Computed values

ZnSm₃O [Cmcm, #63] / r2SCAN / unit cell volume 446.4 Å³ / number of atoms in the cell 20